Calculated properties

r²SCAN+rVV10 with HSE06 band edges predicts that the AgAlO2(10-10) (P6_3/mmc)/RbSmS2(10-14) (R-3m) interface (remark: 4f levels left out) has a VBO (film relative to the substrate) of -0.39 eV and a CBO (film relative to the substrate) of -0.60 eV. r²SCAN+rVV10 with HSE06 band edges gives the LiCl(100) (Fm-3m)/RbNdO2(10-14) (R-3m) interface (remark: 4f levels left out) a VBO (film relative to the substrate) of -1.90 eV and a CBO (film relative to the substrate) of 1.21 eV. r²SCAN+rVV10 with HSE06 band edges gives the ZnSnAs2(110) (I-42d)/CdS(110) (F-43m) interface (remark: not checked against measurements) a VBO (film relative to the substrate) of 1.43 eV and a CBO (film relative to the substrate) of -0.04 eV. r²SCAN+rVV10 with HSE06 band edges gives the YInO3(10-10) (P6_3cm)/PbSe(100) (Fm-3m) interface a VBO (film relative to the substrate) of -2.69 eV.